Simulation summary

With HSE06+SOC, we obtain for electrons in Ce(SO4)2·4H2O [Fddd] (remark: The electrons are so heavy that they may hop rather than move in bands, which the calculation assumes) a Seebeck coefficient at 900 K (doping 1e+18 per cm³) of -895 μV/K, a Seebeck coefficient at 900 K (doping 1e+19 per cm³) of -697 μV/K, a Seebeck coefficient at 900 K (doping 1e+20 per cm³) of -498 μV/K and a Seebeck coefficient at 900 K (doping 1e+21 per cm³) of -297 μV/K.